First-principles data

HSE06 hybrid DFT gives a Sr vacancy defect (v_Sr) in O4Sr2Zr (Pbam) a charge-state transition level (4+/2+) referenced to the VBM of 0.36 eV, a charge-state transition level (4+/2+) under the CBM of 4.75 eV, a charge-state transition level (2+/+) referenced to the VBM of 0.80 eV and a charge-state transition level (2+/+) under the CBM of 4.31 eV. HSE06 hybrid DFT gives a Nd substitutional on Mo (Nd_Mo) in MoS2 (molybdenum(IV) sulfide) (P63/mmc) (remark: further charges may be stable; The perfect crystal gains by a distortion that a defect or a carrier set off in another calculation, so it is probably unstable at 0 K, and these numbers are for the undistorted form; 4f levels left out) an acceptor ionization energy (0/-) of 0.55 eV and a charge-state transition level (0/-) under the CBM of 1.19 eV. HSE06 hybrid DFT predicts that the Hf self-interstitial (Hf_i) in ordered Hf0.5Ti0.5O2 (P2/c) has a charge-state transition level (4+/3+) referenced to the VBM of 3.64 eV and a charge-state transition level (4+/3+) under the CBM of 1.18 eV. HSE06 hybrid DFT gives the H interstitial (H_i) in β-Mo2NdO8Rb (remark: 4f levels left out) a charge-state transition level (+/0) referenced to the VBM of 3.82 eV, a donor ionization energy (+/0) of 1.31 eV, an acceptor ionization energy (0/-) of 4.83 eV and a charge-state transition level (0/-) under the CBM of 0.30 eV. HSE06 hybrid DFT predicts that interstitial H in CaHfS3 (Pnma) has a charge-state transition level (+/-) referenced to the VBM of 2.06 eV and a charge-state transition level (+/-) under the CBM of 0.28 eV. r2SCAN with HSE06 band edges gives a N vacancy defect (v_N) in ordered Ga0.25Al0.75N (Pmn21) (site 4b at 0.24 0.66 0.38) an acceptor ionization energy (0/-) of 4.46 eV and a charge-state transition level (0/-) under the CBM of 0.51 eV. r2SCAN meta-GGA predicts that holes trapped by the film itself in glassy ZrO (atomic ratio Zr:O = 33.3:66.7) (mean over sites) (remark: the same calculation in HSE06 failed its lab check; a learned potential made the glass) has a charge-state transition level (2+/+) referenced to the VBM of 0.71 eV, a charge-state transition level (+/0) referenced to the VBM of 0.29 eV and a charge-state transition level (2+/0) referenced to the VBM of 0.50 eV. DD-RSH-CAM predicts that an In substitutional on Cd (In_Cd) in ordered Hg0.5Cd0.5Te (Pmn21) has a charge-state transition level (+/0) referenced to the VBM of 1.00 eV and a donor ionization energy (+/0) of 0.00 eV. r2SCAN with HSE06 band edges gives an As substitutional on Te (As_Te) in ternary skutterudite Co2Ge3Te3 (site 18f at 0.05 0.6 0.6) (remark: further charges may be stable) a charge-state transition level (+/-) referenced to the VBM of 0.06 eV and a charge-state transition level (+/-) under the CBM of 1.04 eV. r2SCAN with HSE06 band edges gives a Se-on-Zn antisite (Se_Zn) in ordered Mg0.125Zn0.875Se (F-43m) (site 4b at 0.5 0.5 0.5) a charge-state transition level (-/2-) referenced to the VBM of 2.02 eV and a charge-state transition level (-/2-) under the CBM of 0.47 eV. r2SCAN with HSE06 band edges gives a S vacancy defect (v_S) in CuEr3S7Sn (P63) (site 6c at 0.08 0.56 0.25) (remark: further charges may be stable; 4f levels left out) a charge-state transition level (2+/0) referenced to the VBM of 0.74 eV and a charge-state transition level (2+/0) under the CBM of 1.74 eV. r2SCAN+rVV10 with HSE06 band edges predicts that the Sc self-interstitial (Sc_i) in PSScSe3 (P-1) has a charge-state transition level (3+/2+) referenced to the VBM of 0.67 eV, a charge-state transition level (3+/2+) under the CBM of 1.33 eV, a charge-state transition level (2+/+) referenced to the VBM of 0.78 eV and a charge-state transition level (2+/+) under the CBM of 1.22 eV. r2SCAN+rVV10 with HSE06 band edges predicts that the Sb self-interstitial (Sb_i) in ordered Ga0.875Al0.125Sb (F-43m) has a charge-state transition level (+/0) referenced to the VBM of 0.16 eV, a donor ionization energy (+/0) of 0.77 eV, an acceptor ionization energy (0/-) of 0.69 eV and a charge-state transition level (0/-) under the CBM of 0.24 eV. r2SCAN with HSE06 band edges predicts that In on C's site in 4H-SiC (P63mc) (site 2b at 1/3 2/3 0.44) (remark: further charges may be stable) has an acceptor ionization energy (0/-) of 2.23 eV and a charge-state transition level (0/-) under the CBM of 0.91 eV. HSE06 hybrid DFT gives the Sr–Sr complex (Sr_Hf–Sr_Hf) in monoclinic hafnium dioxide (P21/c) (remark: the host may rearrange around Sr_Hf–Sr_Hf(-2)) a charge-state transition level (2-/4-) referenced to the VBM of 2.18 eV and a charge-state transition level (2-/4-) under the CBM of 3.51 eV. HSE06 hybrid DFT predicts that a Mg vacancy defect (v_Mg) in AsMg2P3Si2 (C2) (remark: further charges may be stable) has a charge-state transition level (-/2-) referenced to the VBM of 0.96 eV and a charge-state transition level (-/2-) under the CBM of 0.97 eV. HSE06 hybrid DFT gives a C substitutional on As (C_As) in AsBaFMg (P4/nmm) a charge-state transition level (+/0) referenced to the VBM of 0.19 eV, a donor ionization energy (+/0) of 2.01 eV, an acceptor ionization energy (0/-) of 1.17 eV and a charge-state transition level (0/-) under the CBM of 1.03 eV. HSE06 hybrid DFT predicts that interstitial H in K3(CO3)F (R-3c) has a charge-state transition level (+/-) referenced to the VBM of 3.35 eV and a charge-state transition level (+/-) under the CBM of 2.52 eV. r2SCAN with HSE06 band edges gives a C substitutional on O (C_O) in benitoite-type KMgO9P3 (site 12l at 0.07 0.41 0.12) a charge-state transition level (3+/2+) referenced to the VBM of 0.85 eV, a charge-state transition level (3+/2+) under the CBM of 6.16 eV, a charge-state transition level (2+/+) under the CBM of 5.79 eV, a charge-state transition level (+/0) referenced to the VBM of 2.50 eV and a donor ionization energy (+/0) of 4.52 eV. HSE06 hybrid DFT gives interstitial Se in In2TeSe2 (I41md) (remark: further charges may be stable) a charge-state transition level (0/2-) referenced to the VBM of 2.08 eV and a charge-state transition level (0/2-) under the CBM of 0.12 eV. DD-RSH-CAM predicts that Li on Zn's site in Zn4Te3Se (P-43m) has an acceptor ionization energy (0/-) of 0.08 eV and a charge-state transition level (0/-) under the CBM of 2.45 eV. HSE06 hybrid DFT predicts that interstitial H in AgBi2InS5 (Cmc21) has a charge-state transition level (+/-) referenced to the VBM of 1.61 eV and a charge-state transition level (+/-) under the CBM of 0.26 eV. HSE06 hybrid DFT predicts that the N self-interstitial (N_i) in Ge2N6Sr5 (C2/c) (remark: further charges may be stable) has an acceptor ionization energy (0/-) of 1.80 eV and a charge-state transition level (0/-) under the CBM of 0.70 eV. r2SCAN+rVV10 with HSE06 band edges predicts that a Sb-on-In antisite (Sb_In) in ClInS4Sb2 (C2/m) (remark: further charges may be stable) has a charge-state transition level (2+/0) referenced to the VBM of 0.59 eV and a charge-state transition level (2+/0) under the CBM of 1.61 eV.